Computed values

We ran DFT-r2SCAN on NiIr8 (space group I4/mmm) and found that its superconducting gap is 0.14 meV, its London penetration depth is 39 nm, its coherence length is 460 nm, its Sommerfeld coefficient with phonon enhancement is 32 mJ/(K² mol of formula units), its states of both spins at Fermi level is 1.03 per eV per atom and its plasma energy is 6.2 eV.
When perovskite barium zirconium trisulfide is calculated with r2SCAN+rVV10 (remark: without LO-TO splitting), the highest zone-center phonon frequency is 428 cm⁻¹.
When PtSiSb (space group P21/c) is calculated with DFT-r2SCAN, the mean phonon frequency is 200 cm-1, the Debye temperature of the mean phonon frequency is 383 K, the widest phonon gap is 59 cm-1, the zero point energy is 37.1 meV/atom and the isochoric specific heat at 298 K is 0.198 J/(g K).
We ran r2SCAN+SOC on ordered Ga0.4Al0.6P (space group I-4m2) and found that its theoretical smallest direct gap is 1.888 eV.